* ZnGa2SiP4 (I-42m): r2SCAN+rVV10 theoretical density 3.81 g/cm3, energy relative to competing phases 1 meV per atom, cohesive energy 3.80 eV atom⁻¹
* thorium cobalt hydride (ThCoH$_4$) (P2$_1$/m, #11), without spin polarization: DFT (r2SCAN) theoretical density 8.85 g/cm3, cohesive energy 3.75 eV atom⁻¹, DOS(E$_F$) 0.279 per eV per atom
* KCa2Cd2P3 (R-3m): r2SCAN+rVV10 theoretical density 3.68 g/cm3, energy relative to competing phases 36 meV per atom, cohesive energy 3.16 eV atom⁻¹
* iron vanadium molybdenum oxide (FeVMoO$_7$) (P$\bar{1}$, #2): PBE+U theoretical density 3.49 g/cm3
* scandium protactinium fluoride (ScPaF$_8$) (P422, #89): r2SCAN+rVV10 theoretical density 6.02 g/cm3, cohesive energy 5.94 eV atom⁻¹
* CsSbTeO$_6$ (Imma, #74): DFT (PBE) theoretical density 5.68 g/cm3, energy relative to competing phases -44 meV per atom, cohesive energy 4.04 eV atom⁻¹
* MgPd intermetallic (P4/mmm, #123), without spin polarization: DFT (r2SCAN) theoretical density 6.93 g/cm3, cohesive energy 3.62 eV atom⁻¹, DOS(E$_F$) 0.33 per eV per atom
* Li$_6$GeS (I4$_1$/amd, #141): DFT (r2SCAN) theoretical density 2.15 g/cm3, energy relative to competing phases 80 meV per atom, cohesive energy 2.74 eV atom⁻¹
* barium nickel phosphide (BaNiP$_2$) (Cmcm, #63): DFT (r2SCAN) theoretical density 4.32 g/cm3, energy relative to competing phases 17 meV per atom, cohesive energy 4.29 eV atom⁻¹
* Bi2SeCl (R-3m): r2SCAN+rVV10 theoretical density 7.09 g/cm3, energy relative to competing phases 36 meV per atom, cohesive energy 2.86 eV atom⁻¹, DOS(E$_F$) 0.06 per eV per atom
* Ra$_3$Sr intermetallic (Pm$\bar{3}$m, #221): DFT (r2SCAN) theoretical density 4.52 g/cm3, cohesive energy 1.51 eV atom⁻¹
* CoRh$_2$Ir$_2$ intermetallic (P4/nmm, #129): DFT (r2SCAN) theoretical density 16.04 g/cm3, energy relative to competing phases 42 meV per atom, cohesive energy 5.95 eV atom⁻¹, DOS(E$_F$) 0.98 per eV per atom